We ran SOGGA on Sc4AsSb2Bi in P2/m (at 0.5 GPa) and found that its N(E) within ~0.2 eV of EF is 0.194 states/eV per atom.

Experimentally, Lu2Co12P7 (P-6) has a saturation moment per atom of 0.19 μB. When Lu2Co12P7 in P-6 is calculated with r2SCAN with spin–orbit coupling, the magnetocrystalline anisotropy K is 0.14 MJ/m³, the magnetic anisotropy energy (MAE) is 0.035 meV per magnetic atom, the magnetic anisotropy field HK is 1.2 T, the hardness parameter κ is 1.38, the upper bound on (BH)_max is 18 kJ/m³ and the spin magnetisation is 0.30 T.

When Zn2BeO3 in Imm2 is calculated with HSE06, the calculated lowest direct bandgap is 3.58 eV and the calculated E_gap with SO coupling is 3.58 eV.

When holes in YAgW2O8 in C2/m is calculated with HSE06 with spin–orbit coupling, the S (900 K, doping 1e+18 cm⁻³) is 766 μV/K, the S (900 K, doping 1e+19 cm⁻³) is 568 μV/K, the S (900 K, doping 1e+20 cm⁻³) is 369 μV/K and the S (900 K, doping 1e+21 cm⁻³) is 169 μV/K.

When Fe2Al in I4/mmm is calculated with r2SCAN, the electronic DOS at the Fermi energy is 0.41 per eV per atom.

When a sheet of BeTlSbCl6 in P3 (1-layer-thick film) is calculated with EV93, the calculated smallest valence-to-conduction band gap at the same k-point is 2.900 eV.

We ran r2SCAN on Ba3SrRhO6 in R-3c (temp. 300 K) and found that its frequency below which phonons contribute 50% of κL in 100 nm grains is 66 cm^-1 and its frequency below which phonons contribute 90% of κL in 100 nm grains is 198 cm^-1.

When Mg2CuAu4Sn in R-3m is calculated with r2SCAN, the CIELAB lightness L* is 89, the colour parameter a* is -1, the CIELAB b* is 1 and the metric chroma C*ab is 2.